Calculated properties

r²SCAN run on Ca3MgGa (Pm-3m) finished: magnitude of the Ga quadrupole coupling constant = 35.9 MHz, highest nuclear quadrupole resonance frequency of gallium = 18.0 MHz
r²SCAN run on monoclinic La4GeSb (#11) finished: magnitude of the Sb quadrupole coupling constant = 93.2 MHz, highest nuclear quadrupole resonance frequency of antimony = 25.5 MHz